Formula & Symmetry & Functional & Result \\
\hline
CdSbO$_2$F & #11 & SevenNet-0+D3(BJ) (machine-learned potential) & conventional cell volume 157.0 Å³; number of atoms in the cell 10 \\
Ti$_6$RhSb$_2$ & #189 & r2SCAN & conventional cell volume 160.7 Å³; number of atoms in the cell 9 \\
La$_2$NS & #12 & r2SCAN & conventional cell volume 356.6 Å³; number of formula units Z 4 \\
CaAs & #189 & r2SCAN & conventional cell volume (Z = 6) 318.0 Å³ \\